hexagonal K₆CoS₄ [P6₃mc, #186], (112̄0) slab, terminated by K over KS by r²SCAN+rVV10 → unoccupied surface-state position below the conduction band edge 0.28 eV, directionally averaged tensile surface stress 0.0 N/m
monoclinic Ni(BF₄)F [C2/c, #15], (100) slab, terminated by F over NiBF₃ by r²SCAN+U → unoccupied surface-state position below the conduction band edge 0.63 eV, directionally averaged tensile surface stress 0.2 N/m
orthorhombic Na₂LiGaAs₂ [Cmce, #64], (110) slab, terminated by Na over As and Ga by r2SCAN meta-GGA → unoccupied surface-state position below the conduction band edge 0.15 eV, directionally averaged tensile surface stress 0.0 N/m
cubic cobalt(II) fluoride (CoF₂) [Fm3̄m, #225], (110) slab, terminated by CoF₂ over CoF₂ by r²SCAN+U → unoccupied surface-state position below the conduction band edge 0.38 eV, directionally averaged tensile surface stress 1.8 N/m
monoclinic arsenic trioxide (As₂O₃) [P2₁, #4], (301̄) slab, terminated by O over O and AsO by r²SCAN+rVV10 → unoccupied surface-state position below the conduction band edge 1.11 eV, directionally averaged tensile surface stress -0.2 N/m
ZnAlPSe [R3m], (11-20) surface, ending in ZnAlPSe over ZnAlPSe by r2SCAN meta-GGA → unoccupied surface-state position below the conduction band edge 0.31 eV, directionally averaged tensile surface stress 0.5 N/m